r²SCAN+U gives orthorhombic Pd3NiO4 (#53) a unit cell volume of 193.4 Å³, a number of atoms in the cell of 16 and a volume per atom of 12.09 Å³. DFT (r2SCAN) predicts that ScV2B6 (P6/mmm) has a unit cell volume of 151.4 Å³ and a number of atoms in the cell of 18. DFT (r2SCAN) gives orthorhombic lead dioxide (#62) a unit cell volume of 160.9 Å³ and a number of atoms in the cell of 12. DFT (r2SCAN) predicts that monoclinic Hg2CuCs3F9 (#12) has a unit cell volume of 528.0 Å³ and a number of atoms in the cell of 30. DFT (r2SCAN) gives Ag4SiP8 (I41/a) a unit cell volume of 985.4 Å³, a number of formula units Z of 4 and a volume per atom of 18.95 Å³. CHGNet 0.3.0 (machine-learned potential) predicts that BaCoO3 (Cmcm) has a unit cell volume of 312.0 Å³ and a number of atoms in the cell of 20. DFT (r2SCAN) gives monoclinic Ni3W4 (#8) a unit cell volume (Z = 2) of 192.6 Å³. MACE-MPA-0 (machine-learned potential) gives orthorhombic yttrium tantalate (#65) a unit cell volume (12 atoms) of 163.1 Å³.